According to r²SCAN+rVV10, RaSnS2 (P-1, No. 2) has a conventional cell volume of 239.7 Å³, a number of atoms in the cell of 8 and a volume per atom of 29.96 Å³.

At the r²SCAN+rVV10 level, RbHI3 (C2/m) shows a conventional cell volume (Z = 4) of 850.2 Å³.

According to r²SCAN, TiW2CrN4 (P-6m2) has a conventional cell volume (8 atoms) of 78.15 Å³.

At the r²SCAN level, CdZnPBr (Pna2_1, No. 33) shows a conventional cell volume (16 atoms) of 425.9 Å³.

According to SevenNet-0 (machine-learned potential), La2Zn2CdGa2 (C2/m, No. 12) has a conventional cell volume of 319.7 Å³ and a number of formula units Z of 2.

According to PBEsol, Sc3InAl2N6 (Amm2) has a conventional cell volume of 254.2 Å³ and a number of atoms in the cell of 24.

At the PBE+D4 level, In3Au5O4 (C2/m, No. 12) shows a conventional cell volume (Z = 2) of 472.8 Å³.

At the HSE06 level, K2CdGeSe3S (Cm, No. 8) shows a conventional cell volume of 442.5 Å³ and a number of atoms in the cell of 16.

At the LDA level, Ir3Ga2Al (P4/mmm) shows a conventional cell volume (6 atoms) of 80.71 Å³ and a volume per atom of 13.45 Å³.

At the SevenNet-0 (machine-learned potential) level, Zr4CuIn3 (P4/mmm, No. 123) shows a conventional cell volume of 170.5 Å³ and a number of formula units Z of 1.

At the r²SCAN+U level, K2FePt2O6 (C2/m, No. 12) shows a conventional cell volume (Z = 2) of 308.0 Å³.

According to r²SCAN, MgInGa4Se8 (F-43m, No. 216) has a conventional cell volume (Z = 4) of 1319 Å³.

At the r²SCAN level, BaHg2TcF8 (P-1, No. 2) shows a conventional cell volume (12 atoms) of 230.4 Å³.

At the r²SCAN+rVV10 level, WMo2STe3Se2 (Cm, No. 8) shows a conventional cell volume (18 atoms) of 418.7 Å³ and a volume per atom of 23.26 Å³.

At the PBE level, ScMnNiGa2 (P4/nmm, No. 129) shows a conventional cell volume of 157.9 Å³, a number of formula units Z of 2 and a volume per atom of 15.79 Å³.

At the PET-OMat-S (machine-learned potential) level, CuGeSiP3 (Cm, No. 8) shows a conventional cell volume (24 atoms) of 454.2 Å³.